We ran DFT (PBE) on Nb3Mn8Al (space group P3m1) and found that its cell volume V (12 atoms) is 154.4 Å³.

When CuNb (space group #10) is calculated with hybrid DFT (HSE06), the conventional cell volume (6 atoms) is 89.28 Å³.